Calculated properties

MgZrBi (P4/nmm) was studied in Meep, on r2SCAN, where its contrast of the mask's dense lines equals 92.2 % and its mask's difference in best focus between two pitches equals 14.2 nm. Within Meep, on r2SCAN, Au2Ga3 (P63/mmc, No. 194) is found to have a contrast of the mask's dense lines of 93.9 % and a mask's difference in best focus between two pitches of 13.3 nm. Ti2MoZn (P4/mmm) was studied in Meep, on r2SCAN+rVV10, where its contrast of the mask's dense lines equals 91.6 % and its mask's difference in best focus between two pitches equals 11.3 nm. Within Meep, on r2SCAN, Mo4Nb3Ti2 (I4/mmm, No. 139) is found to have a contrast of the mask's dense lines of 90.7 % and a mask's difference in best focus between two pitches of 14.1 nm.